Simulation summary

rhombohedral C1 S1 Sc1 Y1 (R3m) by r²SCAN -> B/G ratio 1.43, longitudinal sound velocity 7.32 km/s, v$_t$ 4.41 km/s, v$_m$ 4.88 km/s, T$_D$ 563 K, minimum lattice thermal conductivity κ$_{min}$ 1.4 W/(m·K)
TiPtAu (P4/nmm) by r²SCAN (remark: metallic, and in good metals electrons carry most of the heat) -> B/G ratio 3.06, longitudinal sound velocity 4.27 km/s, v$_t$ 2.04 km/s, v$_m$ 2.29 km/s, T$_D$ 270 K, minimum lattice thermal conductivity κ$_{min}$ 0.73 W/(m·K)